Simulation summary

[r²SCAN] tetragonal cuprous aluminum tetrabromide (CuAlBr4) (I-4, #82): cell volume V (12 atoms) = 354.4 Å³
[r²SCAN+D4] ScSbSe3 (R3m): cell volume V (hexagonal axes, 15 atoms) = 384.8 Å³
[PBEsol] CGe6Si (P3m1): cell volume V (8 atoms) = 156.6 Å³
[r²SCAN+rVV10] rhombohedral AlSiS (R-3m, #166): cell volume V (hexagonal axes) = 385.7 Å³, number of atoms in the cell = 18
[HSE06] monoclinic GaInY2Se (Cm, #8): cell volume V (Z = 2) = 241.1 Å³, volume per atom = 24.11 Å³
[MACE-MPA-0 (machine-learned potential)] rhombohedral RuBiO3 (R3c, #161): cell volume V (hexagonal axes, Z = 6) = 383.5 Å³, volume per atom = 12.78 Å³
[PET-OMat-S (machine-learned potential)] tetragonal CoIn2F4 (I4/mmm, #139): cell volume V = 244.2 Å³, number of formula units Z = 2
[PBEsol] rhombohedral Al2Sc3N5 (R-3m, #166): cell volume V (hexagonal axes) = 301.5 Å³, number of formula units Z = 3, volume per atom = 10.05 Å³
[r²SCAN+rVV10] tetragonal InCu2BSe4 (I-4, #82): cell volume V (Z = 2) = 325.0 Å³, volume per atom = 20.31 Å³
[r²SCAN] tetragonal Sn6InLa (P4/mmm, #123): cell volume V (8 atoms) = 219.4 Å³, volume per atom = 27.43 Å³
[PBEsol] tetragonal CeSeCl (P4/nmm, #129): cell volume V (Z = 2) = 139.0 Å³
[r²SCAN] rhombohedral BPO3 (R3, #146): cell volume V (hexagonal axes) = 162.4 Å³, number of formula units Z = 3
[PBE+U] monoclinic V2Ba5SbO10 (Cm, #8): cell volume V (Z = 2) = 611.3 Å³
[PET-OMat-S (machine-learned potential)] Y3InC (Pm-3m): cell volume V (5 atoms) = 119.1 Å³, volume per atom = 23.83 Å³
[r²SCAN] MgMnB4 (Cmmm): cell volume V (Z = 4) = 208.8 Å³
[r²SCAN] HfTaMoPb (C2/m): cell volume V (Z = 4) = 340.2 Å³
[r²SCAN] monoclinic Mn2Li3CAs2 (C2/m, #12): cell volume V = 529.9 Å³, number of atoms in the cell = 32
[r²SCAN+rVV10] triclinic BiLa2S5 (P-1, #2): cell volume V = 1990 Å³, number of atoms in the cell = 80, volume per atom = 24.88 Å³
[PBEsol] SrAs2O6 (C2/m): cell volume V = 231.8 Å³, number of atoms in the cell = 18
[PBE0] AuCd2AlTe4 (I-42m): cell volume V = 520.1 Å³, number of formula units Z = 2
[r²SCAN] tetragonal PdCoFe2N (P4/mmm, #123): cell volume V = 56.25 Å³, number of atoms in the cell = 5
[r²SCAN] tetragonal Al6Sn4TiHf (I-42m, #121): cell volume V = 474.0 Å³, number of formula units Z = 2
[r²SCAN+rVV10] Tl2BrCl (Fm-3m): cell volume V = 464.8 Å³, number of atoms in the cell = 16, volume per atom = 29.05 Å³
[MACE-MPA-0 (machine-learned potential)] monoclinic InCuMg2Se4 (Cm, #8): cell volume V = 419.5 Å³, number of atoms in the cell = 16